DFT results

When Ca2 O7 Ru2 (P2_1) is calculated with r2SCAN, the lowest zone-centre optical mode frequency is 76 cm-1.
We ran r2SCAN on Mn5B6 (Cmmm) and found that its lowest zone-centre optical mode frequency is 154 cm-1 and its frequency of the highest optical mode at q = 0 neglecting LO–TO splitting is 884 cm-1.
When As2 Mo1 O7 (P2_1/c) is calculated with r2SCAN+D4, the lowest zone-centre optical mode frequency is 37 cm-1, the highest Γ-point phonon frequency including LO–TO splitting is 1027 cm-1 and the out-of-plane static relative permittivity εr is 4.93.
When Cs2 S2 Te1 (Cmc2_1) is calculated with r2SCAN+rVV10, the lowest zone-centre optical mode frequency is 34 cm-1, the highest Γ-point phonon frequency including LO–TO splitting is 346 cm-1 and the mean polar phonon frequency is 75 cm-1.